Calculated properties

Crystal & Symmetry & Case & Functional & Magnetic-ion contribution to the states at the poorer edge of the DMFT gap (0 if there is no gap or a wide band sets it) [%] & Electronic heat capacity coefficient by DMFT [mJ/(mol K²)] \\
\hline
Zr2Cr3Ni & Cmcm & double counting: fixed, bands: r2scan, kelvin: 600 & r²SCAN+DMFT at 600 K with a fixed double counting & 0.00 & 21.6 \\
tetragonal Ti$_4$Fe$_{16}$AlSi$_{11}$ & #139 & double counting: fixed, bands: pbesol, kelvin: 600 & PBEsol+DMFT at 600 K with a fixed double counting & 0.00 & 10 \\
Hf2TiN & Immm & - & PBEsol+DMFT at 600 K with a fixed double counting & 0.00 & 5.28 \\
FeSi-type cobalt monogermanide (CoGe) & - & double counting: fixed, bands: r2scan, kelvin: 600 & r²SCAN+DMFT at 600 K with a fixed double counting & 0.00 & 1.6 \\